Computed values

Pt<sub>2</sub>Ni<sub>3</sub>Ru [No. 156] was studied in PET-OMat-S (machine-learned potential), where its shear modulus (Hill average) equals 91.17 GPa, its Young's modulus (Hill average) equals 241.2 GPa, its elastic constant C11 equals 395.5 GPa, its elastic constant C12 equals 176.3 GPa, its elastic constant C13 equals 138.4 GPa and its elastic constant C33 equals 355.5 GPa.